formula; space group; functional; incompressibility [GPa]
Cu2ZnSiTe3S; Cm; r²SCAN; 62
CaGa2N2; P63/mmc; r²SCAN; 135